Computed values

* TaHf2C3 (No. 139): GGA-PBEsol conventional cell volume (12 atoms) 140.9 Å³
* ZrSi3O8 (No. 10): r²SCAN cell volume V 107.8 Å³, number of formula units Z 1, volume per atom 8.979 Å³
* aluminum selenide (No. 44): r²SCAN unit cell volume 253.1 Å³, number of formula units Z 2
* Cd3F2Cl4 (I4/mmm): SevenNet-0 (machine-learned potential) cell volume (Z = 2) 514.1 Å³, volume per atom 28.56 Å³
* WCrO4 (No. 12): HSE06 unit-cell volume 249.4 Å³, number of formula units Z 4
* CuCoAs (No. 129): GGA-PBEsol volume of the conventional unit cell 76.53 Å³, number of atoms in the cell 6
* CdTlNaS2 (No. 12): GGA-PBEsol unit-cell volume 501.8 Å³, number of atoms in the cell 20
* Cd2GaZr (No. 139): HSE06 cell volume 164.2 Å³, number of atoms in the cell 8
* CeNCl (No. 129): r2SCAN+rVV10 cell volume V (6 atoms) 107.0 Å³, volume per atom 17.83 Å³
* Lu17Al15O48 (R-3): HSE06 conventional cell volume (hexagonal axes, 240 atoms) 2750 Å³
* 4H-silver (No. 194): GGA-PBEsol unit cell volume 66.82 Å³, number of atoms in the cell 4
* GaCuPtNi (No. 216): r²SCAN volume of the unit cell 204.3 Å³, number of atoms in the cell 16
* Ti4RhPd (P4/mmm): WC volume of the unit cell (Z = 1) 91.59 Å³
* TcMg3N4 (No. 31): r²SCAN unit-cell volume 204.2 Å³, number of atoms in the cell 16, volume per atom 12.76 Å³
* SrBa4O5 (No. 87): rSCAN volume of the unit cell 407.6 Å³, number of formula units Z 2, volume per atom 20.38 Å³
* SiGe (No. 40): LDA unit-cell volume 329.8 Å³, number of formula units Z 8